First-principles data

- orthorhombic InNaK2As2 (Ibam): r2SCAN+rVV10 slope of Eg versus pressure 122 meV/GPa, computed slope of Eg versus the natural logarithm of volume -3.11 eV, computed hydrostatic deformation potential of the lowest direct gap (dE/d ln V) -3.18 eV, bulk modulus B 25.5 GPa
- triclinic Mo6NaCl13 (P-1): r2SCAN+U+rVV10 slope of Eg versus pressure -32.6 meV/GPa, computed slope of Eg versus the natural logarithm of volume 0.56 eV, computed hydrostatic deformation potential of the lowest direct gap (dE/d ln V) 0.56 eV, bulk modulus B 17.2 GPa
- C9H4Ag2N2O3 (C2/c): r2SCAN+rVV10 slope of Eg versus pressure 76.1 meV/GPa, computed slope of Eg versus the natural logarithm of volume -1.23 eV, computed hydrostatic deformation potential of the lowest direct gap (dE/d ln V) -1.02 eV, bulk modulus B 16.2 GPa
- tetragonal CdHgS2 (P-4m2): r2SCAN+rVV10 slope of Eg versus pressure 27.9 meV/GPa, computed slope of Eg versus the natural logarithm of volume -1.75 eV, computed hydrostatic deformation potential of the lowest direct gap (dE/d ln V) -1.75 eV, bulk modulus B 62.6 GPa
- WSb3(PO4)6 (R3): r2SCAN+U slope of Eg versus pressure -35.9 meV/GPa, computed slope of Eg versus the natural logarithm of volume 1.99 eV, computed hydrostatic deformation potential of the lowest direct gap (dE/d ln V) 7.11 eV, bulk modulus B 55.4 GPa
- SrYAgTe3 (Cmcm): r2SCAN+rVV10 slope of Eg versus pressure -48.4 meV/GPa, computed slope of Eg versus the natural logarithm of volume 2.01 eV, computed hydrostatic deformation potential of the lowest direct gap (dE/d ln V) 1.13 eV, bulk modulus B 41.6 GPa
- cubic In2Pt2O7 (Fd-3m): DFT (r2SCAN) slope of Eg versus pressure 36.3 meV/GPa, computed slope of Eg versus the natural logarithm of volume -8.06 eV, computed hydrostatic deformation potential of the lowest direct gap (dE/d ln V) -8.19 eV, bulk modulus B 222 GPa
- orthorhombic ZnDy2S4 (Pnma): DFT (r2SCAN) (remark: 4f levels left out) slope of Eg versus pressure -22.9 meV/GPa, computed slope of Eg versus the natural logarithm of volume 1.65 eV, computed hydrostatic deformation potential of the lowest direct gap (dE/d ln V) 1.65 eV, bulk modulus B 71.9 GPa
- triclinic C8H11N4NaO8 (P-1): r2SCAN+rVV10 slope of Eg versus pressure 51.2 meV/GPa, computed slope of Eg versus the natural logarithm of volume -1.16 eV, computed hydrostatic deformation potential of the lowest direct gap (dE/d ln V) -1.28 eV, bulk modulus B 22.7 GPa
- monoclinic PtSrGeO5 (C2/c): DFT (r2SCAN) slope of Eg versus pressure 11.1 meV/GPa, computed slope of Eg versus the natural logarithm of volume -1.28 eV, computed hydrostatic deformation potential of the lowest direct gap (dE/d ln V) -1.64 eV, bulk modulus B 115 GPa
- tetragonal SrBaS2 (P4/mmm): r2SCAN+rVV10 slope of Eg versus pressure -40.1 meV/GPa, computed slope of Eg versus the natural logarithm of volume 2.00 eV, computed hydrostatic deformation potential of the lowest direct gap (dE/d ln V) 2.00 eV, bulk modulus B 49.9 GPa
- α-bismuth monoiodide: r2SCAN+rVV10 slope of Eg versus pressure -137 meV/GPa, computed slope of Eg versus the natural logarithm of volume 1.96 eV, computed hydrostatic deformation potential of the lowest direct gap (dE/d ln V) 2.06 eV, bulk modulus B 14.4 GPa
- CsCl-type rubidium bromide (Pm-3m): r2SCAN+rVV10 slope of Eg versus pressure 209 meV/GPa, computed slope of Eg versus the natural logarithm of volume -4.10 eV, computed hydrostatic deformation potential of the lowest direct gap (dE/d ln V) -4.10 eV, bulk modulus B 19.6 GPa [measured: bulk modulus = 14.8 GPa (CsCl structure, high-pressure phase, equation-of-state fit extrapolated to zero pressure, high-pressure X-ray diffraction); RbBr (NaCl structure, Fm-3m): pressure slope of the gap = 179 meV/GPa (from shift of lowest exciton absorption peak, up to 3 kbar, UV absorption under pressure)]
- triclinic C14H11ClN2OS (P-1): r2SCAN+rVV10 slope of Eg versus pressure -92.5 meV/GPa, computed slope of Eg versus the natural logarithm of volume 1.05 eV, computed hydrostatic deformation potential of the lowest direct gap (dE/d ln V) 1.33 eV, bulk modulus B 11.3 GPa
- triclinic V2Fe3P6O24Te (P1): r2SCAN+U slope of Eg versus pressure 1.4 meV/GPa, computed slope of Eg versus the natural logarithm of volume -0.16 eV, computed hydrostatic deformation potential of the lowest direct gap (dE/d ln V) -0.17 eV, d ln M/d ln V 0.14, bulk modulus B 116 GPa
- orthorhombic SrGaO4B (Pbam): DFT (r2SCAN) slope of Eg versus pressure 47.6 meV/GPa, computed slope of Eg versus the natural logarithm of volume -4.09 eV, computed hydrostatic deformation potential of the lowest direct gap (dE/d ln V) -4.09 eV, bulk modulus B 86.0 GPa
- monoclinic Y2OS2 (P2_1/c): DFT (r2SCAN) slope of Eg versus pressure -14.6 meV/GPa, computed slope of Eg versus the natural logarithm of volume 1.39 eV, computed hydrostatic deformation potential of the lowest direct gap (dE/d ln V) 1.85 eV, bulk modulus B 95.2 GPa
- Sr4Te3Se (P2/c): r2SCAN+rVV10 slope of Eg versus pressure -64.5 meV/GPa, computed slope of Eg versus the natural logarithm of volume 2.50 eV, computed hydrostatic deformation potential of the lowest direct gap (dE/d ln V) 2.50 eV, bulk modulus B 38.7 GPa
- rhombohedral GaBiF6 (R-3): DFT (r2SCAN) slope of Eg versus pressure 27.2 meV/GPa, computed slope of Eg versus the natural logarithm of volume -0.47 eV, computed hydrostatic deformation potential of the lowest direct gap (dE/d ln V) -0.30 eV, bulk modulus B 17.4 GPa
- monoclinic Sr3K2Br8 (C2/m): r2SCAN+rVV10 slope of Eg versus pressure 138 meV/GPa, computed slope of Eg versus the natural logarithm of volume -2.01 eV, computed hydrostatic deformation potential of the lowest direct gap (dE/d ln V) -1.42 eV, bulk modulus B 14.6 GPa
- triclinic KNiH9C2O10 (P-1): r2SCAN+U slope of Eg versus pressure 35.4 meV/GPa, computed slope of Eg versus the natural logarithm of volume -1.17 eV, computed hydrostatic deformation potential of the lowest direct gap (dE/d ln V) -3.14 eV, d ln M/d ln V -0.02, bulk modulus B 33.1 GPa
- monoclinic Ba2P2Se6 (barium hexaselenohypodiphosphate) (P2_1/c): r2SCAN+rVV10 slope of Eg versus pressure -17.1 meV/GPa, computed slope of Eg versus the natural logarithm of volume 0.47 eV, computed hydrostatic deformation potential of the lowest direct gap (dE/d ln V) -0.80 eV, bulk modulus B 27.4 GPa
- orthorhombic Ta2RuO7F (Cmmm): DFT (r2SCAN) slope of Eg versus pressure 0.4 meV/GPa, computed slope of Eg versus the natural logarithm of volume -0.10 eV, computed hydrostatic deformation potential of the lowest direct gap (dE/d ln V) -0.37 eV, d ln M/d ln V 0.33, bulk modulus B 240 GPa
- delafossite AgLuO2: DFT (r2SCAN) slope of Eg versus pressure 14.1 meV/GPa, computed slope of Eg versus the natural logarithm of volume -1.69 eV, computed hydrostatic deformation potential of the lowest direct gap (dE/d ln V) -2.34 eV, bulk modulus B 120 GPa